With DFT-r2SCAN, we obtain for HfZrPd<sub>2</sub> [P4/mmm] an imaginary part of the interband dielectric function at 0.5 eV of 52, an imaginary part of the interband dielectric function at 0.75 eV of 44, an imaginary part of the interband dielectric function at 1 eV of 21, an imaginary part of the interband dielectric function at 1.25 eV of 14, an imaginary part of the interband dielectric function at 1.5 eV of 15 and an imaginary part of the interband dielectric function at 2 eV of 8.5.

Calculations on Y<sub>2</sub>NbPt<sub>4</sub>Ge<sub>3</sub> [P-4m2] with DFT-r2SCAN yield an imaginary part of the interband dielectric function at 3 eV of 13 and an imaginary part of the interband dielectric function at 5 eV of 10.

Calculations on tetragonal MgRuRh₆ [P4/mmm] with DFT-r2SCAN yield an imaginary part of the interband dielectric function at 3 eV of 18 and an imaginary part of the interband dielectric function at 5 eV of 4.9.

With DFT-r2SCAN, we obtain for Zr<sub>3</sub>Cu<sub>4</sub>Si<sub>6</sub> [I4/mmm] an imaginary part of the interband dielectric function at 0.5 eV of 41, an imaginary part of the interband dielectric function at 0.75 eV of 46, an imaginary part of the interband dielectric function at 1 eV of 36, an imaginary part of the interband dielectric function at 1.25 eV of 30, an imaginary part of the interband dielectric function at 1.5 eV of 30 and an imaginary part of the interband dielectric function at 2 eV of 23.

With DFT-r2SCAN, we obtain for Er<sub>5</sub>Mg<sub>24</sub> [I-43m] an imaginary part of the interband dielectric function at 3 eV of 8.0 and an imaginary part of the interband dielectric function at 5 eV of 2.7.

With DFT-r2SCAN, we obtain for CaMg3In9 [C2/m] an imaginary part of the interband dielectric function at 3 eV of 7.1 and an imaginary part of the interband dielectric function at 5 eV of 1.5.

Calculations on ScMg<sub>4</sub>Pd<sub>5</sub> [P4/mmm] with DFT-r2SCAN yield an imaginary part of the interband dielectric function at 0.5 eV of 63, an imaginary part of the interband dielectric function at 0.75 eV of 28, an imaginary part of the interband dielectric function at 1 eV of 17, an imaginary part of the interband dielectric function at 1.25 eV of 13, an imaginary part of the interband dielectric function at 1.5 eV of 11 and an imaginary part of the interband dielectric function at 2 eV of 10.

Calculations on Pd5Ga2Ge [Pbam] with DFT-r2SCAN yield an imaginary part of the interband dielectric function at 0.5 eV of 95, an imaginary part of the interband dielectric function at 0.75 eV of 62, an imaginary part of the interband dielectric function at 1 eV of 38, an imaginary part of the interband dielectric function at 1.25 eV of 20, an imaginary part of the interband dielectric function at 1.5 eV of 14 and an imaginary part of the interband dielectric function at 2 eV of 17.